Calculated properties

formula, method, remark, conduction band step from the bottom layer to the top layer [eV]
PtO2 on GaS, r2SCAN+rVV10 with HSE06 band edges, -, -1.22
PtTeS/WSeTe vdW heterojunction, r2SCAN+rVV10 with HSE06 band edges, "unreliable, as it has next to no gap", -1.58